Computed values

Formula & Space group & Method & Result \\
\hline
Sn$_{2}$Ca$_{5}$ & #72 & r²SCAN & volume of the unit cell 899.1 Å³; number of formula units Z 4; volume per atom 32.11 Å³ \\
NaSr3Ta2O9 & P-3m1 & HSE06 & volume of the unit cell (Z = 1) 205.4 Å³; volume per atom 13.70 Å³ \\